Q: What does PET-OMat-S (machine-learned potential) give for ZnSiPAs [Cc]?
A: The conventional cell volume (16 atoms) is 331.3 Å³.

Task: estimate the PET-MAD-S 1.6 (machine-learned potential) result for CdHgSe2 [R3m].
Answer: conventional cell volume (hexagonal axes) 351.9 Å³ and number of formula units Z 3

Task: estimate the EAM (force field) result for AgNi [Pm-3m, no. 221].
Answer: conventional cell volume 28.91 Å³ and number of formula units Z 1

Task: estimate the r2SCAN meta-GGA result for Mg2Ni3Ga [R-3m].
Answer: conventional cell volume (hexagonal axes, Z = 3) 243.5 Å³

Task: estimate the PET-MAD-S 1.6 (machine-learned potential) result for GeSiCSn [R3m, no. 160].
Answer: conventional cell volume (hexagonal axes, 12 atoms) 221.9 Å³

Q: What does MACE-MPA-0 (machine-learned potential) give for Ni2TiZrGe4 [P4mm, no. 99]?
A: The conventional cell volume (8 atoms) is 125.2 Å³.

Q: What does r2SCAN meta-GGA give for Li2GeAs2 [C2/c, no. 15]?
A: The conventional cell volume is 836.0 Å³ and the number of formula units Z is 8.

Task: estimate the SevenNet-0+D3(BJ) (machine-learned potential) result for CsBaI3 [Pm-3m].
Answer: conventional cell volume 286.8 Å³ and number of formula units Z 1